Simulation summary

r2SCAN+U predicts that Mn7 O12 Si1 [I4$_1$/acd] (300 K) has a phononic part of the thermal conductivity of 3.2 W/mK, a lattice thermal conductivity κ$_l$ in the absence of isotopic disorder of 3.2 W/mK, a phonon thermal conductivity κ$_{ph}$ in grains of size 100 nm of 2.4 W/mK, a lattice thermal diffusivity α$_L$ of 1.1 mm²/s, a ρc_v of 2.94 MJ/(m³ K) and a C$_v$-weighted anharmonic phonon linewidth as % of frequency of 2.2.
r2SCAN+U gives CaFeGaO4 [Cmcm] (at 300 K) a phononic part of the thermal conductivity of 17 W/mK, a lattice thermal conductivity κ$_l$ in the absence of isotopic disorder of 17 W/mK, a phonon thermal conductivity κ$_{ph}$ in grains of size 100 nm of 12 W/mK, a lattice thermal diffusivity α$_L$ of 7.0 mm²/s, a ρc_v of 2.46 MJ/(m³ K) and a C$_v$-weighted anharmonic phonon linewidth as % of frequency of 1.3.
r2SCAN+rVV10 predicts that Ba4 S3 Se1 [Cmmm] (600 K) has a phononic part of the thermal conductivity of 2.5 W/mK, a lattice thermal conductivity κ$_l$ in the absence of isotopic disorder of 2.5 W/mK, a phonon thermal conductivity κ$_{ph}$ in grains of size 100 nm of 1.7 W/mK, a lattice thermal diffusivity α$_L$ of 2.1 mm²/s, a ρc_v of 1.23 MJ/(m³ K) and a C$_v$-weighted anharmonic phonon linewidth as % of frequency of 5.3.
r2SCAN predicts that Al2 B2 F2 O6 Sn1 [I4$_1$/amd] (600 K) has a lattice contribution to the thermal conductivity parallel to a of 2.1 W/mK, a lattice thermal conductivity κ$_l$ in the b direction of 2.1 W/mK and a lattice part of the thermal conductivity along c of 2.2 W/mK.
r2SCAN+rVV10 predicts that Sr3US6 [R-3c] (at 600 K) has a lattice contribution to the thermal conductivity parallel to a of 1.0 W/mK, a lattice thermal conductivity κ$_l$ in the b direction of 1.0 W/mK and a lattice part of the thermal conductivity along c of 0.78 W/mK.
r2SCAN gives Ba1 O8 Pd1 V2 [P$\bar{3}$] (300 K) a phononic part of the thermal conductivity of 2.6 W/mK, a lattice thermal conductivity κ$_l$ in the absence of isotopic disorder of 2.6 W/mK, a phonon thermal conductivity κ$_{ph}$ in grains of size 100 nm of 2.0 W/mK, a lattice thermal diffusivity α$_L$ of 1.2 mm²/s, a ρc_v of 2.14 MJ/(m³ K) and a C$_v$-weighted anharmonic phonon linewidth as % of frequency of 2.6.
r2SCAN+rVV10 gives I3 Y1 [R$\bar{3}$] (300 K) a phononic part of the thermal conductivity of 0.76 W/mK, a lattice thermal conductivity κ$_l$ in the absence of isotopic disorder of 0.76 W/mK, a phonon thermal conductivity κ$_{ph}$ in grains of size 100 nm of 0.63 W/mK, a lattice thermal diffusivity α$_L$ of 0.79 mm²/s, a ρc_v of 0.96 MJ/(m³ K) and a C$_v$-weighted anharmonic phonon linewidth as % of frequency of 2.5.
r2SCAN gives F1 O3 V1 Zn1 [P2$_1$/m] (300 K) a phononic part of the thermal conductivity of 2.4 W/mK, a lattice thermal conductivity κ$_l$ in the absence of isotopic disorder of 2.4 W/mK, a phonon thermal conductivity κ$_{ph}$ in grains of size 100 nm of 2.2 W/mK, a lattice thermal diffusivity α$_L$ of 0.81 mm²/s, a ρc_v of 2.92 MJ/(m³ K) and a C$_v$-weighted anharmonic phonon linewidth as % of frequency of 7.9.
r2SCAN predicts that Mg2 S3 Sr1 [P$\bar{3}$m1] (300 K) has a lattice contribution to the thermal conductivity parallel to a of 4.0 W/mK, a lattice thermal conductivity κ$_l$ in the b direction of 4.0 W/mK and a lattice part of the thermal conductivity along c of 3.3 W/mK.
r2SCAN+rVV10 gives BaSnS3 [Pnma] (at 600 K) a phononic part of the thermal conductivity of 1.4 W/mK, a lattice thermal conductivity κ$_l$ in the absence of isotopic disorder of 1.4 W/mK, a phonon thermal conductivity κ$_{ph}$ in grains of size 100 nm of 1.2 W/mK, a lattice thermal diffusivity α$_L$ of 0.86 mm²/s, a ρc_v of 1.66 MJ/(m³ K) and a C$_v$-weighted anharmonic phonon linewidth as % of frequency of 4.7.
r2SCAN gives F5 Sr1 Tl1 [C2/c] (300 K) a phononic part of the thermal conductivity of 1.5 W/mK, a lattice thermal conductivity κ$_l$ in the absence of isotopic disorder of 1.5 W/mK, a phonon thermal conductivity κ$_{ph}$ in grains of size 100 nm of 1.4 W/mK, a lattice thermal diffusivity α$_L$ of 0.54 mm²/s, a ρc_v of 2.75 MJ/(m³ K) and a C$_v$-weighted anharmonic phonon linewidth as % of frequency of 6.7.
r2SCAN gives Ge2 O6 Ti1 [C2/c] (600 K) a phononic part of the thermal conductivity of 1.8 W/mK, a lattice thermal conductivity κ$_l$ in the absence of isotopic disorder of 1.8 W/mK, a phonon thermal conductivity κ$_{ph}$ in grains of size 100 nm of 1.7 W/mK, a lattice thermal diffusivity α$_L$ of 0.61 mm²/s, a ρc_v of 2.89 MJ/(m³ K) and a C$_v$-weighted anharmonic phonon linewidth as % of frequency of 6.5.
r2SCAN+U predicts that H2 K1 O6 P2 V1 [Cmc2$_1$] (300 K) has a lattice thermal conductivity κ$_l$ in the b direction of 2.2 W/mK.
r2SCAN gives Ga1 Ge1 N1 Sr2 [P2$_1$/m] (300 K) a lattice contribution to the thermal conductivity parallel to a of 3.4 W/mK, a lattice thermal conductivity κ$_l$ in the b direction of 5.5 W/mK and a lattice part of the thermal conductivity along c of 2.5 W/mK.
r2SCAN+rVV10 predicts that B2S2O9 [C2] (at 600 K) has a lattice contribution to the thermal conductivity parallel to a of 7.9 W/mK.
r2SCAN gives O7 Sb2 Sr2 [Imma] (600 K) a phononic part of the thermal conductivity of 2.2 W/mK, a lattice thermal conductivity κ$_l$ in the absence of isotopic disorder of 2.2 W/mK, a phonon thermal conductivity κ$_{ph}$ in grains of size 100 nm of 1.9 W/mK, a lattice thermal diffusivity α$_L$ of 0.77 mm²/s, a ρc_v of 2.82 MJ/(m³ K) and a C$_v$-weighted anharmonic phonon linewidth as % of frequency of 5.2.